DFT results

formula & symmetry & theory & result \\
\hline
Br$_5$Ca$_2$Cs & Immm & r²SCAN+rVV10 & unit-cell volume (Z = 2) 513.3 Å³ \\
DyPtSb & I$\bar{4}$m2 & MACE-MPA-0 (machine-learned potential) & conventional cell volume 143.2 Å³; number of atoms in the cell 6; volume per atom 23.86 Å³ \\
H$_2$LuMn$_4$Si$_2$ & P4$_2$/mnm & r²SCAN & unit cell volume 209.5 Å³; number of atoms in the cell 18; volume per atom 11.64 Å³ \\
carborundum (SiC) & Amm2 & PET-OMat-S (machine-learned potential) & unit cell volume (16 atoms) 175.7 Å³ \\